When Ni5Pd5Ta2 (space group Pmmm, no. 47) is calculated with EAM (force field), the volume of the unit cell (Z = 1) is 165.3 Å³ and the volume per atom is 13.78 Å³.
We ran r2SCAN on CdGe3Li6S4Se4Te2 (space group C2, no. 5) and found that its volume of the unit cell is 956.0 Å³ and its number of formula units Z is 2.
When LuSe3 (space group Cmcm) is calculated with rev-vdW-DF2, the volume of the unit cell is 357.9 Å³ and the number of atoms in the cell is 16.
When CoMoSi4 (space group Cmmm, no. 65) is calculated with PBEsol, the volume of the unit cell (Z = 2) is 152.2 Å³.
When Cd2HgS2Te (space group P3m1, no. 156) is calculated with r2SCAN, the volume of the unit cell is 172.5 Å³ and the number of atoms in the cell is 6.
We ran PBE on Li2O3Si (space group C2/c, no. 15) and found that its volume of the unit cell (Z = 4) is 181.2 Å³ and its volume per atom is 7.550 Å³.
When CaCu2MgN2 (space group P-4m2, no. 115) is calculated with r2SCAN, the volume of the unit cell (6 atoms) is 81.30 Å³.
When V3Zn2N (space group P4132) is calculated with r2SCAN, the volume of the unit cell is 277.2 Å³ and the number of atoms in the cell is 24.
We ran PET-OMAD-S (machine-learned potential) on ordered MgAl0.5Ga1.5S2Se2 (space group P1, no. 1) and found that its volume of the unit cell (14 atoms) is 326.2 Å³.
We ran r²SCAN+rVV10 on BrF6HgP (space group P1, no. 1) and found that its volume of the unit cell (9 atoms) is 138.0 Å³.
We ran r²SCAN+rVV10 on Cu3Te8 (space group R-3, no. 148) and found that its volume of the unit cell (hexagonal axes, Z = 3) is 824.0 Å³.
When Al4CoRu5TiW (space group Pmm2, no. 25) is calculated with PET-OMat-S (machine-learned potential), the volume of the unit cell (Z = 1) is 165.5 Å³.
We ran PBE on ReMoO6 (space group P4/mmm) and found that its volume of the unit cell (8 atoms) is 110.0 Å³.
We ran SevenNet-0+D3(BJ) (machine-learned potential) on vacancy-ordered double perovskite Rb2SnBr6 (space group Fm-3m) and found that its volume of the unit cell is 1205 Å³ and its number of formula units Z is 4.
When CuFeK3O4 (space group Cmcm, no. 63) is calculated with PBE+U, the volume of the unit cell is 633.6 Å³ and the number of formula units Z is 4.
We ran PBEsol+U on HgO4S (space group F-43m, no. 216) and found that its volume of the unit cell is 595.6 Å³ and its number of formula units Z is 4.
We ran r²SCAN-L on L12 Pt3Pu (remark: doubtful: the cell isn't fully relaxed) and found that its volume of the unit cell is 72.43 Å³, its number of formula units Z is 1 and its volume per atom is 18.11 Å³.
We ran r2SCAN on Ga3PdY4 (space group Imm2, no. 44) and found that its volume of the unit cell is 377.2 Å³ and its number of formula units Z is 2.
When CCd2Ga (space group P-31m, no. 162) is calculated with r2SCAN, the volume of the unit cell is 596.2 Å³ and the number of atoms in the cell is 32.
We ran MACE-MPA-0+D3(BJ) (machine-learned potential) on AsBi4ClTe4 (space group C2/m, no. 12) and found that its volume of the unit cell is 633.3 Å³, its number of formula units Z is 2 and its volume per atom is 31.66 Å³.
When BaSrSi4 (space group C2221) is calculated with PET-OMAD-S (machine-learned potential), the volume of the unit cell is 570.9 Å³ and the number of atoms in the cell is 24.
We ran vdW-DF-C09 on Ca3SeSi3 (space group Cmmm, no. 65) and found that its volume of the unit cell is 426.4 Å³, its number of atoms in the cell is 14 and its volume per atom is 30.46 Å³.
We ran PBEsol on C3Si7 (space group I-4m2, no. 119) and found that its volume of the unit cell is 289.6 Å³, its number of atoms in the cell is 20 and its volume per atom is 14.48 Å³.
When Mg4AuZn3 (space group R-3m) is calculated with r2SCAN, the volume of the unit cell (hexagonal axes, Z = 3) is 416.1 Å³.
We ran r²SCAN+rVV10 on SiAs2 (space group P-421m) and found that its volume of the unit cell (6 atoms) is 140.6 Å³.
When Sr7YO8 (space group Fm-3m) is calculated with r²SCAN+rVV10, the volume of the unit cell (64 atoms) is 1050 Å³.
When Ba2GaO6Sb (space group P4/mmm, no. 123) is calculated with LDA, the volume of the unit cell is 129.9 Å³ and the number of formula units Z is 1.
We ran LDA on AuBr2ClRb4 (space group P2/m, no. 10) and found that its volume of the unit cell (8 atoms) is 286.3 Å³.
When Ba2O9SnTi3 (space group Pmm2, no. 25) is calculated with r2SCAN, the volume of the unit cell (Z = 1) is 198.0 Å³.
We ran rVV10 on C14H14N4O6 (space group P-1, no. 2) (remark: doubtful: the cell isn't fully relaxed) and found that its volume of the unit cell is 334.3 Å³ and its number of formula units Z is 1.
When AuBiBr6 (space group P-1, no. 2) is calculated with r²SCAN+rVV10, the volume of the unit cell (16 atoms) is 494.4 Å³.
We ran N12 on CaZnSn (space group C2/m) and found that its volume of the unit cell (12 atoms) is 277.5 Å³.